Calculated properties

r²SCAN predicts that K2Zn3O4 (space group C2/c) has a per-atom electron population of the occupied K(3p) states of 5.9, a mean energy of the filled potassium 3p states measured from the valence band edge of -13.01 eV, a per-atom electron population of the occupied Zn(3d) states of 9.9, a mean energy of the filled zinc 3d states measured from the valence band edge of -4.80 eV, a per-atom electron population of the occupied O(2p) states of 5.4 and a mean energy of the filled oxygen 2p states measured from the valence band edge of -2.30 eV. r2SCAN+U predicts that monoclinic Sr2LaPuO6 (space group P2_1/c, #14) has a per-atom electron population of the occupied Pu(5f) states of 4.6, a mean energy of the filled plutonium 5f states measured from the valence band edge of -1.45 eV, a per-atom electron population of the occupied O(2p) states of 4.9 and a mean energy of the filled oxygen 2p states measured from the valence band edge of -1.92 eV. r2SCAN+U gives orthorhombic Na2NiF4 (space group Pbca, #61) a per-atom electron population of the occupied Ni(3d) states of 8.2, a mean energy of the filled nickel 3d states measured from the valence band edge of -1.52 eV, a per-atom electron population of the occupied F(2p) states of 5.8 and a mean energy of the filled fluorine 2p states measured from the valence band edge of -2.51 eV. r²SCAN gives La6ScGe2S14 (space group P3) a per-atom electron population of the occupied La(5d) states of 1.7, a per-atom electron population of the occupied La(4f) states of 0.2, a La 4f-band center vs. EF (occupied states) of -3.57 eV, a per-atom electron population of the occupied Sc(3d) states of 1.6, a per-atom electron population of the occupied Ge(4s) states of 1.2 and a Ge 4s-band center vs. EF (occupied states) of -11.50 eV. r²SCAN predicts that Ti4Ga2AlGe5 (space group I-4m2) has a per-atom electron population of the occupied Ti(3d) states of 3.0, a Ti 3d-band center vs. EF (occupied states) of -1.68 eV, a per-atom electron population of the occupied Ga(4s) states of 1.1, a Ga 4s-band center vs. EF (occupied states) of -6.50 eV, a per-atom electron population of the occupied Ga(4p) states of 2.2 and a Ga 4p-band center vs. EF (occupied states) of -3.72 eV. r²SCAN gives monoclinic Fr2Rb3AtO6 (space group C2/m, #12) a per-atom electron population of the occupied Rb(4p) states of 6.0, a mean energy of the filled rubidium 4p states measured from the valence band edge of -9.84 eV, a per-atom electron population of the occupied At(6p) states of 1.6, a mean energy of the filled astatine 6p states measured from the valence band edge of -4.58 eV, a per-atom electron population of the occupied O(2p) states of 5.1 and a mean energy of the filled oxygen 2p states measured from the valence band edge of -1.22 eV. r²SCAN gives orthorhombic HfNiGe (space group Pnma, #62) a per-atom electron population of the occupied Ge(4p) states of 3.2 and a Ge 4p-band center vs. EF (occupied states) of -3.81 eV. r²SCAN predicts that hexagonal Ti4InGaC2 (space group P-6m2, #187) has a per-atom electron population of the occupied Ga(4s) states of 1.3, a Ga 4s-band center vs. EF (occupied states) of -5.81 eV, a per-atom electron population of the occupied Ga(4p) states of 2.3, a Ga 4p-band center vs. EF (occupied states) of -2.38 eV, a per-atom electron population of the occupied C(2p) states of 3.4 and a C 2p-band center vs. EF (occupied states) of -3.46 eV. r2SCAN+rVV10 gives trigonal Ta3SeBr7 (space group P3m1, #156) a per-atom electron population of the occupied Ta(5d) states of 3.9, a mean energy of the filled tantalum 5d states measured from the valence band edge of -2.68 eV, a per-atom electron population of the occupied Se(4p) states of 4.3, a mean energy of the filled selenium 4p states measured from the valence band edge of -3.07 eV, a per-atom electron population of the occupied Br(4p) states of 5.2 and a mean energy of the filled bromine 4p states measured from the valence band edge of -3.96 eV. r²SCAN predicts that orthorhombic LaYAu (space group Amm2, #38) has a per-atom electron population of the occupied Au(5d) states of 9.5 and an Au 5d-band center vs. EF (occupied states) of -5.02 eV. r²SCAN predicts that tetragonal Sc2FeRu4RhB2 (space group P4/mbm, #127) has a per-atom electron population of the occupied Sc(3d) states of 1.8, a Sc 3d-band center vs. EF (occupied states) of -2.32 eV, a per-atom electron population of the occupied Fe(3d) states of 6.4, a Fe 3d-band center vs. EF (occupied states) of -3.21 eV, a per-atom electron population of the occupied Ru(4d) states of 7.3 and a Ru 4d-band center vs. EF (occupied states) of -2.43 eV. r²SCAN gives Ca4Cu3Ge (space group Pmm2) a per-atom electron population of the occupied Cu(3d) states of 9.8, a Cu 3d-band center vs. EF (occupied states) of -3.05 eV, a per-atom electron population of the occupied Ge(4s) states of 1.7, a Ge 4s-band center vs. EF (occupied states) of -8.29 eV, a per-atom electron population of the occupied Ge(4p) states of 4.2 and a Ge 4p-band center vs. EF (occupied states) of -2.00 eV. r²SCAN gives B2 LaIn a per-atom electron population of the occupied In(5p) states of 1.9 and an In 5p-band center vs. EF (occupied states) of -1.46 eV. r²SCAN gives tetragonal Ca2Pd7GaP3 (space group I-4m2, #119) a per-atom electron population of the occupied Pd(4d) states of 9.3, a Pd 4d-band center vs. EF (occupied states) of -3.46 eV, a per-atom electron population of the occupied Ga(4s) states of 1.3, a Ga 4s-band center vs. EF (occupied states) of -6.67 eV, a per-atom electron population of the occupied Ga(4p) states of 2.0 and a Ga 4p-band center vs. EF (occupied states) of -4.00 eV. r²SCAN gives tetragonal La5Mg2In (space group I4/mmm, #139) a per-atom electron population of the occupied La(5d) states of 2.4, a La 5d-band center vs. EF (occupied states) of -1.05 eV, a per-atom electron population of the occupied La(4f) states of 0.1, a La 4f-band center vs. EF (occupied states) of -0.64 eV, a per-atom electron population of the occupied In(5s) states of 1.2 and an In 5s-band center vs. EF (occupied states) of -5.26 eV. r²SCAN gives triclinic Li2Ag4P6O18·2H2O (space group P-1, #2) a per-atom electron population of the occupied Ag(4d) states of 9.9, a mean energy of the filled silver 4d states measured from the valence band edge of -1.25 eV, a per-atom electron population of the occupied H(1s) states of 0.3, a mean energy of the filled hydrogen 1s states measured from the valence band edge of -7.80 eV, a per-atom electron population of the occupied P(3p) states of 1.1 and a mean energy of the filled phosphorus 3p states measured from the valence band edge of -6.61 eV. r²SCAN gives tetragonal Ni5Pt4Cu4 (space group I4/m, #87) a per-atom electron population of the occupied Ni(3d) states of 8.8, a Ni 3d-band center vs. EF (occupied states) of -2.03 eV, a per-atom electron population of the occupied Pt(5d) states of 9.1, a Pt 5d-band center vs. EF (occupied states) of -3.55 eV, a per-atom electron population of the occupied Cu(3d) states of 9.8 and a Cu 3d-band center vs. EF (occupied states) of -2.65 eV. r²SCAN gives orthorhombic ScFeGa (space group Imma, #74) a per-atom electron population of the occupied Sc(3d) states of 1.9, a Sc 3d-band center vs. EF (occupied states) of -1.71 eV, a per-atom electron population of the occupied Fe(3d) states of 6.8, a Fe 3d-band center vs. EF (occupied states) of -2.39 eV, a per-atom electron population of the occupied Ga(4s) states of 1.1 and a Ga 4s-band center vs. EF (occupied states) of -7.13 eV. r2SCAN+U gives spinel HgCr2O4 a per-atom electron population of the occupied Hg(5d) states of 9.9, a mean energy of the filled mercury 5d states measured from the valence band edge of -5.61 eV, a per-atom electron population of the occupied Cr(3d) states of 4.1, a mean energy of the filled chromium 3d states measured from the valence band edge of -2.18 eV, a per-atom electron population of the occupied O(2p) states of 5.1 and a mean energy of the filled oxygen 2p states measured from the valence band edge of -3.63 eV. r²SCAN predicts that rhombohedral Hf3Fe8Ga (space group R3m, #160) has a per-atom electron population of the occupied Ga(4p) states of 2.6 and a Ga 4p-band center vs. EF (occupied states) of -3.44 eV. r²SCAN predicts that tetragonal Rh3CuZn4 (space group I4/mmm, #139) has a per-atom electron population of the occupied Rh(4d) states of 8.8, a Rh 4d-band center vs. EF (occupied states) of -2.15 eV, a per-atom electron population of the occupied Cu(3d) states of 9.8, a Cu 3d-band center vs. EF (occupied states) of -3.05 eV, a per-atom electron population of the occupied Zn(3d) states of 10 and a Zn 3d-band center vs. EF (occupied states) of -7.08 eV. r2SCAN+rVV10 predicts that orthorhombic Ta4CTe8 (space group Pbam, #55) has a per-atom electron population of the occupied Te(5p) states of 4.1 and a Te 5p-band center vs. EF (occupied states) of -3.31 eV. r²SCAN predicts that tetragonal UPtGa5 (space group P4/mmm, #123) has a per-atom electron population of the occupied Ga(4s) states of 1.0, a Ga 4s-band center vs. EF (occupied states) of -6.60 eV, a per-atom electron population of the occupied Ga(4p) states of 1.9 and a Ga 4p-band center vs. EF (occupied states) of -3.72 eV. r2SCAN+rVV10 predicts that monoclinic Tl2PdI2Br4 (space group C2/m, #12) has a per-atom electron population of the occupied Tl(6s) states of 2.0, a mean energy of the filled thallium 6s states measured from the valence band edge of -3.74 eV, a per-atom electron population of the occupied Tl(6p) states of 0.8, a per-atom electron population of the occupied Pd(4d) states of 8.7, a mean energy of the filled palladium 4d states measured from the valence band edge of -3.58 eV and a per-atom electron population of the occupied I(5p) states of 5.1.